DD-RSH-CAM gives a missing oxygen atom in WO(P<sub>2</sub>O<sub>7</sub>) [C2/m, no. 12] (crystallographic position 8j, x/a = 0.11, y/b = 0.26, z/c = 0.11) a transition level above valence band (+2/+1) of 3.36 eV and a transition level below conduction band (+2/+1) of 2.03 eV.
r2SCAN with HSE06 band edges gives antisite gallium on the sulfur sublattice in chalcopyrite copper gallium sulfide a transition level above valence band (+1/0) of 0.99 eV, a transition level below conduction band (+1/0) of 1.16 eV, a transition level above valence band (0/-1) of 1.59 eV and a transition level below conduction band (0/-1) of 0.56 eV.